DFT results

Formula; Symmetry; Method; Result
Zr₃Pt₄Si₄; No. 71; HSE06; "unit cell volume 354.5 Å³; number of formula units Z 2"
CdAlBO4; I-4; r2SCAN+rVV10; "unit cell volume 157.1 Å³; number of atoms in the cell 14"
CaSn3; Pm-3m; MACE-MPA-0 (machine-learned potential); "unit cell volume 108.8 Å³; number of formula units Z 1"
AuZn5; Cmmm; r2SCAN; "unit cell volume 176.0 Å³; number of atoms in the cell 12; volume per atom 14.66 Å³"
Pb3CGe2; F222; PBEsol; "unit cell volume 644.1 Å³; number of atoms in the cell 24"
Nd₂Cd₅S₈; No. 10; r2SCAN; "unit cell volume 392.2 Å³; number of atoms in the cell 15; volume per atom 26.15 Å³"
half-Heusler MgAuSn; F-43m; PBEsol; "unit cell volume 264.1 Å³; number of formula units Z 4"
RbPd₄Sb₁₂; No. 204; r2SCAN; unit cell volume (Z = 2) 882.3 Å³